r2SCAN+rVV10 gives a-Ag₂₀Ge₁₂S₅₇Si₁₁ (remark: a learned potential made the glass) a cv (harmonic, 500 K) of 0.461 kJ/(kg K) and a cv (harmonic, 600 K) of 0.467 kJ/(kg K).
r2SCAN+rVV10 predicts that tetragonal BeGe₂P₂ (space group No. 115) has a net spin moment of 0.00 μB/atom.